CaPdZn [P-62m]
functional: r2SCAN meta-GGA
bandwidth of hyperbolic dispersion: 0.00 eV
avg. Im ε_inter for λ from 800 to 2500 nm: 43

Mn4WNb [F-43m, No. 216]
functional: r2SCAN meta-GGA
optical absorption per unit volume of a small spherical particle in water between 400 and 700 nm: 10 μm²/μm³
optical absorption per unit volume of a small spherical particle in water between 700 and 1350 nm: 3.4 μm²/μm³

Cu3PdSc4 [P4/mmm, No. 123]
functional: r2SCAN meta-GGA
plasma energy: 5.29 eV
square root of the mean-square Fermi velocity: 5.16 ×10⁵ m/s
ρλ: 9.45 ×10⁻¹⁶ Ω m²
plasma frequency along the direction where it is lowest: 5.05 eV
maximum Drude plasma frequency: 5.41 eV
ρλ product along the best axis: 8.87 ×10⁻¹⁶ Ω m²

SnP2Se3S3 [R3, No. 146]
functional: r2SCAN and r2SCAN+rVV10
static dielectric constant: 11

Ga2RuHf6 [P-62m, No. 189], at 8 GPa
functional: r2SCAN meta-GGA
cell length a: 7.683 angstrom
unit cell dimension c: 3.244 angstrom
density: 13.13 g/cm3
⟨d_NN⟩: 2.740 angstrom
average distance from the Ru site to its 6 nearest neighbors: 2.597 angstrom

Eu2BN2Br [R-3m, No. 166]
functional: r2SCAN meta-GGA
electric field gradient V_zz at Br: 3.54 ×10²¹ V/m²
electric field gradient asymmetry η at the bromine nucleus: 0.00
absolute value of eQV_zz/h at the bromine nucleus: 26.4 MHz
frequency of the uppermost Br NQR line: 13.2 MHz

ordered AgGaTe1.5S0.5 [C2, No. 5]
functional: HSE06+SOC
ratio of electrical conductivity to relaxation time at 900 K without doping: 0.0010 ×10¹⁸ per Ω m s

Hf2TiInC [P4/mmm]
functional: r2SCAN meta-GGA
G-modulus: 85.5 GPa
tensile modulus: 215 GPa
Poisson coefficient: 0.26
density: 10.2 g/cm3
incompressibility K: 150 GPa
A_U: 0.17

Ga4BAs5 [R3m]
functional: r2SCAN meta-GGA
cell volume per atom: 21 A^3/atom

W2SiP [P4mm, No. 99]
functional: r2SCAN meta-GGA
number of electrons in occupied 5d states per W atom: 5.2
occupied W 5d band centre relative to E_F: -3.30 eV
number of electrons in occupied 3p states per Si atom: 2.7
occupied Si 3p band centre relative to E_F: -4.74 eV
number of electrons in occupied 3p states per P atom: 3.4
occupied P 3p band centre relative to E_F: -5.55 eV

Ta2Pt [Fmmm]
functional: r2SCAN meta-GGA
density of states at the Fermi energy: 0.87 per eV per atom

Ca2PaP3 [C2/m]
functional: r2SCAN meta-GGA
density: 4.62 g/cm3
formation energy with respect to competing phases: -141 meV/atom
energy of cohesion: 4.93 eV per atom

AlCaGeN3 [P2_1, No. 4]
functional: r2SCAN+rVV10
G-modulus: 84 GPa
tensile modulus: 216 GPa

P63/mmc BN(0001) on C2/m MnPS3(001)
functional: r2SCAN+rVV10
work per unit area to separate the interface into two free surfaces: 0.307 J m-2
shortest film–substrate distance: 3.42 angstrom
interfacial dipole shift: -0.0926 eV

BeY6Br10 [P-1, No. 2]
functional: r2SCAN+rVV10
average QTAIM atomic volume of Y: 16.9 Å^3
average QTAIM atomic volume of Be: 27.7 Å^3
average QTAIM atomic volume of Br: 37.0 Å^3

ReKCsS4 [P2_1/m, No. 11]
functional: r2SCAN+rVV10
absolute value of eQV_zz/h at the potassium nucleus: 1.84 MHz
frequency of the uppermost K NQR line: 1.01 MHz
electric field gradient V_zz at Re: -2.67 ×10²¹ V/m²
electric field gradient asymmetry η at the rhenium nucleus: 0.40
absolute value of eQV_zz/h at the rhenium nucleus: 125 MHz
frequency of the uppermost Re NQR line: 36.4 MHz

InScY2 [Imm2, No. 44]
functional: r2SCAN meta-GGA
worst-axis ρ_0λ: 23.3 ×10⁻¹⁶ Ω m²

amorphous Si51Al38P11 oxide
functional: r2SCAN+rVV10
remark: a learned potential made the glass
density: 2.530 g/cm3
tensile modulus: 86.609 GPa
mean coordination of the cations: 4.123
bond length averaged over all bonds: 1.674 angstrom
energy of formation ΔE_f: -2.957 eV per atom

BiAgF4 [I4_1/amd, No. 141]
functional: r2SCAN meta-GGA
average Ag Bader charge: 0.82 e
average Bi Bader charge: 2.27 e
average F Bader charge: -0.77 e

BaGeOF4 [Pbcm, No. 57], at 300 K
functional: r2SCAN meta-GGA
median v_g (heat carriers, highest-κ direction): 2.0 km s⁻¹
median heat-carrier lifetime in the most thermally conductive direction: 2.8 ps

In7Mg2Ba3 [R-3m, No. 166]
functional: r2SCAN meta-GGA
plasma energy: 4.28 eV
square root of the mean-square Fermi velocity: 7.13 ×10⁵ m/s
ρλ: 20.1 ×10⁻¹⁶ Ω m²
plasma frequency along the direction where it is lowest: 3.77 eV
maximum Drude plasma frequency: 4.51 eV
ρλ product along the best axis: 17.9 ×10⁻¹⁶ Ω m²

Ba3Sr2Au4 [C2/m]
functional: r2SCAN meta-GGA
density of states at the Fermi energy: 0.64 per eV per atom

CuPt-ordered Ga0.5Al0.5As [R3m, No. 160], As(Al) defect
functional: r2SCAN with HSE06 band edges
0–0 transition energy for hole capture starting from charge state 0: 0.97 eV
relaxation energy for hole capture in charge state 0: 0.13 eV
mean phonon energy ħω for hole capture at q = 0: 28 meV
lower-bound estimate of the Huang–Rhys parameter S for hole trapping in charge state 0: 4.8
classical hole capture barrier from the configuration coordinate diagram (initial charge 0): 1.30 eV
luminescence peak if a centre of charge 0 captures a hole radiatively: 0.84 eV

RhTiGe [P6_3/mmc, No. 194]
functional: PET-OMAD-S (machine-learned potential)
bulk modulus B_0: 177 GPa